Calculated properties

formula, space group, method, result
La3SnO, Pm-3m, r²SCAN+rVV10, cell volume V 127.7 Å³; number of formula units Z 1
CuZn2ScS4, R3m, r2SCAN, "unit cell volume (hexagonal axes, 24 atoms) 462.5 Å³"
Cs4AgF5, I4, r2SCAN, cell volume (Z = 2) 488.8 Å³
NbV2Cr21, C2/m, r2SCAN, volume of the conventional unit cell (Z = 2) 563.1 Å³; volume per atom 11.73 Å³
rocksalt GeS, Fm-3m, LDA, unit cell volume 148.4 Å³; number of formula units Z 4
FeCo4Ni3, Pm, EAM (force field), cell volume (8 atoms) 88.75 Å³
MoTe2, Pa-3, AM05, unit-cell volume (12 atoms) 294.1 Å³; volume per atom 24.51 Å³
ZrPb, Cmcm, LDA, volume of the unit cell 189.5 Å³; number of atoms in the cell 8
Li13Cr5O18, P-1, r²SCAN+U+rVV10, unit cell volume 294.1 Å³; number of atoms in the cell 36
Nb2GaN, P63/mmc, PBEsol, volume of the unit cell 111.5 Å³; number of atoms in the cell 8
K3LiPa3Se8, R-3m, r²SCAN+rVV10, "unit cell volume (hexagonal axes, 45 atoms) 1389 Å³"
PbGe3Si4C4Sn4, C2, SevenNet-0 (machine-learned potential), unit cell volume 604.4 Å³; number of formula units Z 2
Hg6SSe5, R3, r2SCAN, "volume of the conventional unit cell (hexagonal axes, Z = 3) 1042 Å³"
As3Se4, R-3m, r²SCAN+rVV10, "unit cell volume (hexagonal axes, Z = 3) 477.4 Å³"
HfZrTi2S8, C2/m, MACE-MPA-0+D3(BJ) (machine-learned potential), cell volume V (24 atoms) 492.5 Å³; volume per atom 20.52 Å³
PtGa, P2_13, r2SCAN, unit cell volume 119.0 Å³; number of formula units Z 4; volume per atom 14.88 Å³
In2Ga2TeS5, Cm, r²SCAN+D3(BJ), volume of the conventional unit cell 481.2 Å³; number of atoms in the cell 20
Al4As3P, P-43m, PBE, unit cell volume 183.1 Å³; number of formula units Z 1; volume per atom 22.88 Å³
Cs2Mn2InAsF6, C2221, r²SCANh, cell volume V (48 atoms) 869.3 Å³; volume per atom 18.11 Å³
CdIn2SnO6, P-6m2, PBEsol, cell volume (10 atoms) 138.0 Å³
GeSi5N8, I-4, PBE, unit cell volume 281.3 Å³; number of formula units Z 2
SiGe, Pm, PET-OMAD-S (machine-learned potential), cell volume V 169.9 Å³; number of formula units Z 4
HgMgSe2, R3m, LDA, conventional cell volume (hexagonal axes) 323.0 Å³; number of formula units Z 3
Si2AsP, Cm, PBE+D3(BJ), cell volume V 495.8 Å³; number of atoms in the cell 24; volume per atom 20.66 Å³
Ni2PtB, Cmcm, r2SCAN, unit cell volume 167.0 Å³; number of atoms in the cell 16
Cs2PbF6, Fm-3m, PBE+D3, cell volume 788.5 Å³; number of formula units Z 4
Cs2SrMgBi2, P-4m2, HSE12, unit cell volume 265.6 Å³; number of atoms in the cell 6
Al2S3, Cc, r²SCAN+rVV10, volume of the unit cell 428.6 Å³; number of formula units Z 4
Li2CdSnS3Se, Cm, PET-OMat-S+D3(BJ) (machine-learned potential), cell volume (Z = 2) 364.8 Å³
PuGa2, P6/mmm, r2SCAN, unit cell volume 60.26 Å³; number of formula units Z 1
Cd3SeTe2, I4/mmm, WC, volume of the conventional unit cell (Z = 2) 305.0 Å³
CoCuAl, P3m1, SevenNet-0 (machine-learned potential), cell volume V (3 atoms) 36.98 Å³